Calculated properties

r²SCAN run on rhombohedral InZr2(PO4)3 in R-3c, #167 finished: energy of formation = -2.81 eV per atom
r²SCAN run on trigonal NbVGaC in P-3m1, #164 finished: quadrupole coupling size (V) = 0.669 MHz, highest NQR line (V) = 0.143 MHz, field gradient Vzz (Ga) = -13.3 ×10²¹ V/m², field gradient's asymmetry (Ga) = 0.00, quadrupole coupling size (Ga) = 54.9 MHz, highest NQR line (Ga) = 27.4 MHz
r2SCAN+rVV10 run on monoclinic La4AuAsTe2 in P2/m, #10 finished: states at the Fermi level per eV per atom of its element (Te 5p) = 0.098
r2SCAN+U+rVV10 run on hexagonal CuSiO3 (copper metasilicate) in P-62m, #189, (10-10) face finished: surface ionization energy = 6.91 eV
r2SCAN+rVV10 run on monoclinic HgGaAlSiAs4 in Pc, #7 finished: energy of formation = -0.27 eV per atom
r²SCAN run on BaLa3 in R-3m finished: volume = 42.8 Å³ per atom
BEEF-vdW run on VOF2 in Imm2, sheet, 3 layers finished: cleavage energy = 0.23 J/m²
r²SCAN run on BiAl2SbO8 in Cmmm finished: energy of formation = -2.07 eV per atom
r2SCAN + spin-orbit coupling run on monoclinic Ba3AsN in C2/m, #12 finished: undoped conductivity over relaxation time (best conducting, 600 K) = 3.7e-05 ×10¹⁸ per Ω m s, undoped conductivity over relaxation time (best conducting, 900 K) = 0.0035 ×10¹⁸ per Ω m s, undoped conductivity over relaxation time (second, 600 K) = 3.6e-05 ×10¹⁸ per Ω m s, undoped conductivity over relaxation time (second, 900 K) = 0.0035 ×10¹⁸ per Ω m s, undoped conductivity over relaxation time (third, 600 K) = 2.2e-05 ×10¹⁸ per Ω m s, undoped conductivity over relaxation time (third, 900 K) = 0.0022 ×10¹⁸ per Ω m s
PET-OMat-S (machine-learned potential) run on monoclinic K2ThPbSeS3 in Pm, #6 finished: volume = 30.0 Å³ per atom
r²SCAN run on orthorhombic Hf2Ni2Ga in Cmmm, #65 finished: states at Fermi level with spin-orbit coupling = 0.59 per eV per atom
HSE06 + spin-orbit coupling run on orthorhombic CaTiS3 (calcium titanium sulfide) in Pnma, #62, hole transport finished: highest power factor over relaxation time (with a coefficient of at least 100 microvolt per K, 300 K) = 4.0 ×10¹⁰ W/(m K² s), highest power factor over relaxation time (with a coefficient of at least 100 microvolt per K, 600 K) = 20 ×10¹⁰ W/(m K² s)
r2SCAN+rVV10 run on cubic YH2 (111) deposited on tetragonal MoB (001) finished: work of separation = 2.93 J/m², shortest distance across = 1.82 Å, contact potential = -1.75 eV
HSEsol run on tetragonal NiPdZn2As2 in P-4m2, #115 finished: volume = 15.6 Å³ per atom
r2SCAN+rVV10 run on monoclinic Y4Te2SeS4 in C2/m, #12, T = 300 K finished: median free path (heat carriers) = 26 nm, median speed (heat carriers) = 2.3 km/s, median lifetime (heat carriers) = 11 ps
r²SCAN run on orthorhombic Hf5Ti in Imm2, #44 finished: field gradient Vzz (Ti) = -0.68 ×10²¹ V/m², field gradient's asymmetry (Ti) = 0.10, quadrupole coupling size (Ti) = 4.09 MHz, highest NQR line (Ti) = 0.875 MHz